Bi2PdO4 (P4/ncc, No. 130) was studied in r2SCAN meta-GGA, where its high-frequency dielectric constant equals 6.57, its ionic permittivity equals 12.0, its refractive index equals 2.56, its linear birefringence equals 0.037, its reflectance in the transparent region below the gap equals 0.192 and its optical polarizability equals 17.3 Å³ per formula unit.
Within r²SCAN+rVV10, La8Ir3PTe3 (R-3m, No. 166) is found to have a convex hull distance ΔE_hull of 94 meV atom⁻¹, an E_coh of 5.76 eV/atom, a calculated density of 7.33 g cm⁻³ and an E_form (SOC) of -1.234 eV/atom.
Within r²SCAN + spin-orbit coupling, holes in the valence band of glauberite (Na2Ca(SO4)2) (remark: The holes are so heavy that they may hop rather than move in bands, which the calculation assumes) is found to have a thermoelectric power (TEP) at 300 K with doping of 1e+18 per cubic centimetre of 760 uV/K, a thermoelectric power (TEP) at 300 K with doping of 1e+19 per cubic centimetre of 561 uV/K, a thermoelectric power (TEP) at 300 K with doping of 1e+20 per cubic centimetre of 363 uV/K and a thermoelectric power (TEP) at 300 K with doping of 1e+21 per cubic centimetre of 166 uV/K.
Zr6Pd7Al16 (Fm-3m) was studied in PBEsol+DMFT at 600 K with a fixed double counting, paramagnetic, where its E_g (DMFT, paramagnetic) equals 0.0 eV, its DMFT mass enhancement equals 1.00, its linear specific-heat coefficient γ (DMFT, per f.u.) equals 20.9 mJ/(mol K²), its equal-time local moment from DMFT equals 0.737 Bohr magnetons and its long-time μ_loc (DMFT) equals 0.00 Bohr magnetons.
Within r2SCAN meta-GGA, amorphous tungsten-nickel alloy (80 at.% W and 20 at.% Ni) (remark: a learned potential made the glass; some cells are partly ordered) is found to have a mass density (ρ) of 17.4 g cm⁻³.
Interstitial H in KBiS2 (R-3m) (in the growth that favours it most) was studied in r²SCAN+rVV10 with HSE06 band edges, where its defect formation energy with E_F halfway between the VBM and CBM equals 0.93 eV.
Within MACE-MPA-0+D3(BJ) (machine-learned potential), Be2Hg4Te5Se (Cm) is found to have a V/N of 29.0 Å3/atom.
Within r²SCAN with HSE06 band edges, lithium replacing cadmium in HgCdO2 (R-3m, No. 166) (reservoirs: phases into which the host would decompose) is found to have a defect formation energy with E_F halfway between the VBM and CBM of 1.64 eV.
LaNi2As2 (I4/mmm, No. 139) ((001) plane strained biaxially by +1.5%, remaining dimensions unchanged) was studied in DFT (PBEsol), where its lowest optical-branch frequency at the BZ center (negative for an imaginary mode) equals -40.52 1/cm.
Within r²SCAN+rVV10, cubic Ir (111) grown on α-GaGeTe (0001) (remark: this method failed a lab check: work of separation) is found to have a W_sep of 1.20 J/m².
Within optPBE-vdW, ScTiGa (P4/nmm, No. 129) (remark: doubtful: it includes the strain energy of another functional's geometry) is found to have a heat of formation of -0.43 eV/atom.
Within r2SCAN meta-GGA, the (1 0 3) surface plane of AgCuHgSnS4 (I-4, No. 82) (S termination above Sn and, on the other side, Ag termination above S) is found to have an averaged surface energy E_surf of 0.43 J/m² and an average of the principal surface stresses (mean of both faces, tension positive) of 0.2 N/m.